Computed values

With DFT (r2SCAN), we obtain for CdCO₃ (R32) a unit-cell volume (hexagonal axes) of 175.2 Å³ and a number of formula units Z of 3.

Calculations on Na₂Mn₃O₇ (sodium manganese oxide) (P1̄) with DFT (r2SCAN) yield a unit-cell volume of 269.5 Å³ and a number of formula units Z of 2.

Calculations on InAlNSb (Pmm2) with PET-OMat-S (machine-learned potential) (remark: doubtful: it relaxed to a cell whose proportions differ from the given one's by over 8%) yield a unit-cell volume (4 atoms) of 86.31 Å³.

Calculations on Cm3SbO7 (Cmcm) with DFT (r2SCAN) yield a unit-cell volume of 630.1 Å³ and a number of atoms in the cell of 44.

Calculations on Cd₃HgZnS₅ (cadmium mercury zinc sulfide) (R3m) with SevenNet-0 (machine-learned potential) yield a unit-cell volume (hexagonal axes) of 754.8 Å³ and a number of formula units Z of 3.

With DFT (LDA), we obtain for Al₂Se₃ (aluminum selenide) (I4₁md) a unit-cell volume (Z = 4) of 523.8 Å³.

With DFT (PBEsol), we obtain for In₂Ga₃P₂As₃ (Imm2) a unit-cell volume of 474.0 Å³ and a number of formula units Z of 2.

With DFT (PBEsol), we obtain for intermetallic HfZrAu₂ (Pmmm) a unit-cell volume of 75.16 Å³ and a number of formula units Z of 1.